* Ba5V3O12F apatite, fluorine vacancy defect: DD-RSH-CAM E(+/0) - E_VBM 6.04 eV, E_CBM - E(+/0) 1.88 eV, E(0/−) - E_VBM 6.31 eV, E_CBM - E(0/−) 1.61 eV
* chalcopyrite BeGeN2, lithium on the beryllium site: DD-RSH-CAM (remark: further charges may be stable) E(0/−) - E_VBM 1.04 eV, E_CBM - E(0/−) 4.09 eV
* tetragonal La2MoO6 in No. 142, zirconium on the lanthanum site: r²SCAN with HSE06 band edges (remark: further charges may be stable) E(+/0) - E_VBM 2.95 eV, E_CBM - E(+/0) 1.05 eV
* monoclinic InGaZnO4 in No. 10, magnesium on the zinc site adjacent to tungsten on the indium site, an ordered alloy: r²SCAN (remark: Mg_Zn–W_In(+3) may not be converged) E(3+/2+) - E_VBM 1.24 eV
* wurtzite CdTe in No. 186, fluorine on the tellurium site: HSE E(+/−) - E_VBM 1.35 eV, E_CBM - E(+/−) 0.26 eV
* stannite Cu2ZnGeSe4 in I-42m, N on Se's site: r²SCAN with HSE06 band edges (remark: further charges may be stable) E(0/−) - E_VBM 0.17 eV, E_CBM - E(0/−) 0.64 eV
* ferroelectric orthorhombic HfO2, carbon on the hafnium site: r²SCAN with HSE06 band edges (remark: further charges may be stable) E(+/0) - E_VBM 1.05 eV, E_CBM - E(+/0) 5.04 eV, E(0/2−) - E_VBM 4.06 eV, E_CBM - E(0/2−) 2.02 eV
* orthorhombic Ca4MgSi2N6 in No. 70, silicon on the magnesium site: HSE E(2+/0) - E_VBM 2.42 eV, E_CBM - E(2+/0) 1.23 eV, E(0/−) - E_VBM 2.98 eV, E_CBM - E(0/−) 0.67 eV, E(−/2−) - E_VBM 3.33 eV, E_CBM - E(−/2−) 0.31 eV